| compound | space group | case | method | lowest optical phonon at the zone centre (negative if imaginary) [cm⁻¹] |
|---|---|---|---|---|
| PbGe3 | I-42d | - | DFT (r2SCAN) | 45.47 |
| SnTe | R-3m | - | optB88-vdW | 39.77 |
| Co2MnAl | P4/mmm | - | DFT-PBEsol | 171.5 |
| YAu | Cmcm | same cell size and shape as YPd | hybrid DFT (HSE06) | 76.92 |